First-principles data

vdW-DF2 gives Hf<sub>3</sub>VN (space group C2/m, #12) (remark: doubtful: it includes the strain energy of another functional's geometry) a formation enthalpy of -0.6 eV atom⁻¹.
RPA@r²SCAN predicts that TiGeS2Se2 (space group No. 164) (remark: doubtful: it includes the strain energy of another functional's geometry) has a formation enthalpy of -0.8 eV atom⁻¹.
SevenNet-l3i5 (machine-learned potential) predicts that Ag<sub>2</sub>InGaO<sub>4</sub> (space group P2/m, #10) (superlattice period 1 + 1) has a formation enthalpy of -1.1 eV atom⁻¹.
MACE-MPA-0 (machine-learned potential) gives MgTaRuPt (space group F-43m) a formation enthalpy of -0.5 eV atom⁻¹.
r2SCAN gives Fe2Pt9Ag (space group P4/mmm) a formation enthalpy of -0.2 eV atom⁻¹.
r²SCAN+rVV10 gives AgTaSb<sub>2</sub>Te<sub>6</sub> (space group P6<sub>3</sub>/mcm, #193) a formation enthalpy of 0.0 eV atom⁻¹.
r2SCAN gives KTi3Mo10S26 (space group No. 6) a formation enthalpy of -1.1 eV atom⁻¹.
r2SCAN gives Nb5CuB3 (space group P3m1) a formation enthalpy of -0.3 eV atom⁻¹.